{"formula": "Mo4Cr5", "sg": "I4/mmm, no. 139", "xc": "r2SCAN with spin–orbit coupling", "magnetocrystalline anisotropy constant [MJ/m³]": -0.27, "MAE [meV per magnetic atom]": -0.043}
{"formula": "TiNiAl", "sg": "P63/mmc, no. 194", "xc": "MACE-MPA-0 (machine-learned potential)", "Voigt–Reuss–Hill shear modulus [GPa]": 53.46, "VRH-averaged elastic modulus E [GPa]": 141.3, "C11 [GPa]": 260.2, "C12 [GPa]": 117.3, "C13 [GPa]": 85.99, "C33 [GPa]": 148.6}